Ba2Ag4ZnIn3 (P-4m2) by r²SCAN -> product of resistivity and electron mean free path along the least favourable axis 22.3 ×10⁻¹⁶ Ω m²
monoclinic HfSe₃(001) covered by trigonal Rb₂PtC₂(101̄0) by r²SCAN+rVV10 -> work of separation per unit area 0.34 J/m², smallest cross-interface atomic separation 3.38 angstrom, interfacial dipole -2.22 eV
monoclinic Ge3 In2 N4 (C2/m, No. 12) by r²SCAN -> heat of formation -0.04 eV/atom
cubic Ir(111) covered by cubic Mo₃Ga(111) by r²SCAN+rVV10 -> work of separation per unit area 5.40 J/m², smallest cross-interface atomic separation 2.54 angstrom, contact potential difference Φ(Mo₃Ga) − Φ(Ir) -1.58 eV